Calculated properties

Calculations on Mg3ZnC4N8 [C2] with HSE06 hybrid DFT yield a mean distance from Zn to its 4 nearest neighbours of 2.031 Å and a mean distance from Mg to its 4 nearest neighbours of 2.061 Å.

With r2SCAN+rVV10, we obtain for the barium lanthanum gallium telluride Ba2LaGaTe5 [Cmc2_1] an electron effective mass of 0.24 m_e.

With r2SCAN meta-GGA, we obtain for Gd substituting for Al (Gd_Al) in a-Al-N (50 at.% N, balance Al) (mean value for the sites sampled) (remark: the same calculation in HSE06 failed its lab check in oxides; a learned potential made the glass) a transition level above valence band (+1/0) of 0.06 eV and a transition level above valence band (0/-1) of 2.68 eV.

With DFT (PBEsol), we obtain for 4H-silver (uniaxially strained by +1.2% along [11-20]) a lowest optical phonon at the zone centre (negative if imaginary) of 52.51 cm⁻¹.

As measured, HfO2 (phase not stated) has an electronic permittivity of 4 (from refractive index squared). With r2SCAN meta-GGA, we obtain for c-hafnium oxide an electronic permittivity of 4.91, a lowest optical vibration at Γ of 238 cm⁻¹, a highest vibration at Γ, with the longitudinal shift of 634 cm⁻¹, a mean frequency of the polar vibrations of 238 cm⁻¹ and a least principal static permittivity of 34.8.

With r2SCAN meta-GGA, we obtain for the barium platinum indium antimonide Ba2Pt4InSb3 [P-4m2] a plasma frequency of 4.17 eV, a rms Fermi velocity of 5.41 ×10⁵ m/s, a resistivity times mean free path of 16.6 ×10⁻¹⁶ Ω m², a lowest plasma frequency of 3.18 eV, a highest plasma frequency of 4.58 eV and a resistivity times mean free path along best axis of 13.4 ×10⁻¹⁶ Ω m².

With r2SCAN meta-GGA, we obtain for the cesium europium oxide CsEuO2 [P6_3/mmc] an energy above hull of 0.0 meV/atom, a cohesive energy of 4.60 eV/atom and a density of 6.80 g/cm³.

With r2SCAN+U, we obtain for KMnAlO4 [P2/m] a magnetic moment of 0.0 μB/atom.

Calculations on the gallium aluminum nitride Ga2AlN3 [Imm2] with r2SCAN meta-GGA yield a volume of 11 Å³/atom.

With r2SCAN meta-GGA, we obtain for the vanadium tungsten silicide V3W2Si3 [Ibam] a colour CIELAB (L*) of 79, a colour CIELAB (a*) of 1, a colour CIELAB (b*) of 4 and a colour CIELAB (C*) of 4.

Calculations on the sodium calcium vanadium oxide Na2CaV4O12 [P4/nbm] with r2SCAN meta-GGA yield a shear modulus of 30.0 GPa, a Young's modulus of 74.9 GPa, a Poisson ratio of 0.25, a density of 3.02 g/cm³, a hydrostatic bulk modulus of 48.9 GPa and a universal anisotropy index of 0.08.

Calculations on the lanthanum ruthenium copper germanide La3Ru2Cu2Ge4 [Immm] with r2SCAN meta-GGA yield an interband ε2 (0.5 eV) of 43, an interband ε2 (0.75 eV) of 28, an interband ε2 (1 eV) of 29, an interband ε2 (1.25 eV) of 18, an interband ε2 (1.5 eV) of 16 and an interband ε2 (2 eV) of 17.

With r2SCAN meta-GGA, we obtain for ZrNiCuAl [P63mc] an electrons per atom (filled shells, Al 3p) of 2.6 and a band centre from the Fermi level (filled shells, Al 3p) of -3.00 eV.

Calculations on paraelectric antimony sulfoiodide with r2SCAN+rVV10 yield a powder d of 0.00 pm/V and a largest d with pump and harmonic polarised alike of 0.00 pm/V.

Calculations on the gold tin fluoride Au2SnF8 [P-1] with r2SCAN and r2SCAN+rVV10 yield an electronic permittivity of 3.27, an ionic permittivity of 3.31, a refractive index of 1.81, a birefringence of 0.484, a reflectance below the gap of 0.083 and an electronic polarisability of 16.1 Å³ per formula unit.

With r2SCAN meta-GGA, we obtain for VFe6Al [P4/mmm] a mean interband ε2 from 800 to 2500 nm of 43.

Calculations on the strontium cobalt protactinium oxide SrCoPaO5 [C2/c] with r2SCAN+U yield a mean Bader charge (Sr) of 1.66 e, a mean Bader charge (Co) of 1.65 e, a mean Bader charge (Pa) of 2.97 e and a mean Bader charge (O) of -1.26 e.

With r2SCAN+rVV10, we obtain for amorphous In72Sn28 oxide (remark: a learned potential made the glass) a density of 6.832 g/cm³, a Young's modulus of 121.269 GPa, a mean coordination of the cations of 5.777, a mean bond length of 2.138 Å and a formation energy of -1.784 eV/atom.

Calculations on the potassium erbium hafnium selenide K2Er2HfSe6 [C2/m] with r2SCAN+rVV10 (remark: 4f levels left out) yield an energy above hull of 8 meV/atom, a density of 5.54 g/cm³ and a formation energy with spin-orbit coupling of -1.898 eV/atom.

Calculations on AgIn(SeO4)2 [C2/m] with r2SCAN meta-GGA yield an elastic constant (C46) of 4.3 GPa.

Calculations on La12Sn3Al intermetallic [P4/mmm] (keeping the La12Zn3Al lattice) with DFT (PBEsol) yield a density of states within about 0.4 eV of the Fermi level of 1.133 states/eV per atom.

Calculations on Sc2Zn3In3 [Pm] with r2SCAN meta-GGA yield a colour CIELAB (L*) of 82, a colour CIELAB (a*) of -2, a colour CIELAB (b*) of 5 and a colour CIELAB (C*) of 5.

Calculations on Ba2NiPtO6 [P3m1] with optB88-vdW (remark: doubtful: it includes the strain energy of another functional's geometry) yield an energy of mixing from BaNiO3 and BaPtO3 in the P63mc structure of 2.149 meV/atom.

With r2SCAN meta-GGA, we obtain for Li5CoN3 [Pmmn] a largest atomic moment of 2.50 μB, a magnetisation of 0.00 T and a lead of parallel spins over the best other order of -257 meV per magnetic atom.